DFT results

Formula & Symmetry & System & expt. & Method & Remark & Result \\
\hline
BInN2 & I-42d & - & - & LDA & doubtful & directional harmonic mean hole mass ⟨1/m$_{h}$*⟩⁻¹ 0.886 m_0 \\
LuAl3O6 & R3 & - & - & PBEsol & doubtful & directional harmonic mean hole mass ⟨1/m$_{h}$*⟩⁻¹ 2.198 m_0 \\
GaAl$_{2}$N$_{3}$ (gallium aluminum nitride) & I4/mmm & -1.5% equibiaxial strain in (100) & - & PBEsol & - & directional harmonic mean hole mass ⟨1/m$_{h}$*⟩⁻¹ 0.715 m_0; G$_{VRH}$ 212.1 GPa; polycrystalline Young's modulus (Hill) 508.3 GPa; strain energy per atom 8.303 meV/atom; mean in-plane stress σ$_{∥}$ (positive = tensile) -9.963 GPa \\
wurtzite CdSe & P63mc & at 1 GPa & CdSe (P63mc) at ambient pressure: hole mass = 0.6 m_e & LDA & - & directional harmonic mean hole mass ⟨1/m$_{h}$*⟩⁻¹ 0.146 m_0 \\
SnHf$_{2}$SiO$_{8}$ & P2 & - & - & PBE & doubtful & directional harmonic mean hole mass ⟨1/m$_{h}$*⟩⁻¹ 2.045 m_0 \\
Al2PSb & P-4m2 & +1.5% uniaxial strain along [001] & - & WC & - & directional harmonic mean hole mass ⟨1/m$_{h}$*⟩⁻¹ 0.232 m_0 \\
ScInN$_{2}$ (scandium indium nitride) & R3m & - & - & PBEsol & doubtful & directional harmonic mean hole mass ⟨1/m$_{h}$*⟩⁻¹ 0.937 m_0 \\
Al$_{2}$AsSb & R3m & - & - & PBEsol & - & directional harmonic mean hole mass ⟨1/m$_{h}$*⟩⁻¹ 0.167 m_0 \\
ZnSnO$_{3}$ (zinc tin oxide) & R32 & - & - & PBEsol & - & directional harmonic mean hole mass ⟨1/m$_{h}$*⟩⁻¹ 1.720 m_0 \\
WZ AlAs & - & - & - & LAK & - & directional harmonic mean hole mass ⟨1/m$_{h}$*⟩⁻¹ 0.333 m_0 \\
NaLi$_{2}$CuHfSe$_{4}$ & P$\bar{4}$2m & - & - & PBEsol & doubtful & directional harmonic mean hole mass ⟨1/m$_{h}$*⟩⁻¹ 1.305 m_0 \\
Pb3ZrTi2O9 & Cmm2 & +4.5% shear strain between [010] and [100] & - & r2SCAN+rVV10 & doubtful & directional harmonic mean hole mass ⟨1/m$_{h}$*⟩⁻¹ 0.572 m_0 \\
zinc-blende BP & - & - & - & PBE & - & directional harmonic mean hole mass ⟨1/m$_{h}$*⟩⁻¹ 0.282 m_0 \\
Sr$_{3}$ReH$_{7}$ (strontium rhenium hydride) & P6$_{3}$/mmc & +3% uniaxial strain parallel to [0001] & - & PBEsol & - & directional harmonic mean hole mass ⟨1/m$_{h}$*⟩⁻¹ 2.357 m_0; strain energy per atom 3.279 meV/atom; axial stress under uniaxial loading (tensile positive) 2.571 GPa \\
hexagonal Li$_{3}$Sb & - & - & - & revPBE & - & directional harmonic mean hole mass ⟨1/m$_{h}$*⟩⁻¹ 0.447 m_0 \\
BaPbSn$_{2}$O$_{6}$ (barium lead tin oxide) & Pm & lattice fixed to that of BaPbTi$_{2}$O$_{6}$ & - & PBE & - & directional harmonic mean hole mass ⟨1/m$_{h}$*⟩⁻¹ 1.270 m_0 \\